Simulation summary

At the DFT (r2SCAN) level, YScSn (No. 129) shows a real part of the dielectric function at 633 nm of 3.3 and an imaginary part of the dielectric function at 633 nm of 20.

At the r²SCAN + spin-orbit coupling level, electrons in Zn4TeSe2S (I-42m) shows a 600 K Seebeck coefficient when doped to 1e+18 carriers per cubic centimeter of -333 μV K⁻¹, a 600 K Seebeck coefficient when doped to 1e+19 carriers per cubic centimeter of -153 μV K⁻¹ and a 600 K Seebeck coefficient when doped to 1e+20 carriers per cubic centimeter of -47 μV K⁻¹.